First-principles data

| Compound | Space group | Functional | Result |
|---|---|---|---|
| H6MgRu2Zr | Fm-3m, #225 | r²SCAN | cell volume 344.8 Å³; number of formula units Z 4 |
| CdMg2Te5Zn2 | I-4m2, #119 | PET-MAD-S 1.6 (machine-learned potential) | cell volume 636.2 Å³; number of formula units Z 2 |
| 2H-CuO2Sc | P6_3/mmc, #194 | GGA-PBEsol | cell volume (8 atoms) 100.9 Å³ |
| Mg3ZnSn2O8 | Pm | rigid-ion Morse (force field) | cell volume 155.6 Å³; number of formula units Z 1 |
| AsNO | I2_12_12_1, #24 | SevenNet-l3i5 (machine-learned potential) | cell volume (12 atoms) 189.4 Å³ |
| AlGa2P3 | F222, #22 | PET-OMat-S (machine-learned potential) | cell volume 399.0 Å³; number of formula units Z 4; volume per atom 16.63 Å³ |
| spinel Cr2Se4Zn | - | GGA-PBE | cell volume 1189 Å³; number of atoms in the cell 56 |
| GeH3K | P2_1/m, #11 | PET-MAD-S 1.6 (machine-learned potential) | cell volume 173.6 Å³; number of atoms in the cell 10 |
| CuSi2Sr | Cmcm, #63 | r²SCAN | cell volume 306.4 Å³; number of atoms in the cell 16 |
| C3H3FN2O3 | P21/m | r2SCAN+D3(BJ) | cell volume (24 atoms) 252.4 Å³ |
| Te2V | R3m, #160 | rev-vdW-DF2 | cell volume (hexagonal axes) 224.3 Å³; number of atoms in the cell 9; volume per atom 24.92 Å³ |
| ordered ZnS0.5Se0.5 | Pmc2_1, #26 | WC | cell volume (8 atoms) 165.6 Å³; volume per atom 20.70 Å³ |
| Si4Ta3Ti | Cmc2_1, #36 | PET-OMAD-S (machine-learned potential) | cell volume 476.4 Å³; number of atoms in the cell 32; volume per atom 14.89 Å³ |
| CuZnSb | Cmcm | LDA | cell volume 219.2 Å³; number of atoms in the cell 12; volume per atom 18.26 Å³ |
| Gd2O7Si2 | C2/m, #12 | GGA-PBEsol | cell volume 293.6 Å³; number of formula units Z 2; volume per atom 13.35 Å³ |
| Cu2Ti | Cmcm, #63 | HSE06 | cell volume 159.4 Å³; number of atoms in the cell 12; volume per atom 13.29 Å³ |